With r²SCAN, we obtain for the (110) surface of beta-ZnP2 (P21/c) (ending in 2 Zn over ZnP, from the bulk band edges) a surface electron affinity χ of 3.6 eV.
Calculations on the (01-12) surface of dolomite-type CaCo(CO3)2 (top layer half a plane of O, then C, O, half a plane of O and CaCo, from the bulk band edges) with r2SCAN+U yield a surface electron affinity χ of 3.5 eV.
Calculations on the (110) surface of Na2LiCoH6 (Fm-3m) (7.4 Å film) with HSE yield a surface electron affinity χ of 2.2 eV.
With HSE, we obtain for the (001) surface of Hf7ZrO16 (P-1) (ending in 2 O over 2 Hf, 2 O, 2 O, 2 Hf, 2 O, 2 O and HfZr, from the bulk band edges) a surface electron affinity χ of 2.0 eV.
Calculations on the (100) surface of CdHg4S2Se3 (I-4m2) (8.5 Å film) with TASK yield a surface electron affinity χ of 4.3 eV.
Calculations on the (01-2) surface of triclinic C22H18CuLu2N2O18 (P-1) (top layer 2 H, then H (out of HO), half a plane of C, O (out of HO), O and C3H, from the bulk band edges) with r2SCAN+rVV10 yield a surface electron affinity χ of 3.7 eV.
With HSE, we obtain for the (111) surface of monoclinic Y2MgMnO6 (C2/m) (top layer O, then O and O, from the bulk band edges) a surface electron affinity χ of 3.1 eV.
With HSE, we obtain for the (110) surface of cubic ordered In1.5Ga0.5O3 (Ia-3) (top layer InO2, then O, from the bulk band edges) a surface electron affinity χ of 4.7 eV.
With r2SCAN+U, we obtain for the (001) surface of monoclinic CaLa2MoO6 (P21/c) (top layer O, then 2 La, from the bulk band edges) a surface electron affinity χ of 1.0 eV.
With r2SCAN+U, we obtain for the (001) surface of triclinic Y4MgV3O12 (P-1) (top layer 0.5 O (out of 2 O), then Y2O2, 2 O and 2 V, from the bulk band edges) a surface electron affinity χ of 3.4 eV.
With HSEsol, we obtain for a freestanding sheet of monoclinic CuAsF5 (C2/c) (2 layers) (remark: not the ground state) a surface electron affinity χ of 6.0 eV.
Calculations on a freestanding sheet of W2Mo3S2Se8 with HSE yield an electron affinity χ of 3.7 eV.
Calculations on the (01-12) surface of rhombohedral BaCa6O(PO4)4 (R-3m) (top layer BaO, then 2 O, from the bulk band edges) with r²SCAN yield a surface electron affinity χ of -0.3 eV.
With HSE, we obtain for the (210) surface of orthorhombic KSrPO4 (Pnma) (top layer O, then O, from the bulk band edges) a surface electron affinity χ of 0.1 eV.
Calculations on the (11-1) surface of monoclinic K4Ge(P2S6)2 (C2/c) (top layer S, then half a plane of K, S, S and K, from the bulk band edges) with HSE yield a surface electron affinity χ of 2.7 eV.
Calculations on the (001) surface of monoclinic Y4N2Te2Se (C2/m) (top layer Te, then Y, from the bulk band edges) with HSE yield a surface electron affinity χ of 4.6 eV.